Simulation summary

monoclinic Co2VO5 in Cc was studied in r2SCAN+U, where its unit cell volume (Z = 4) equals 326.7 Å³.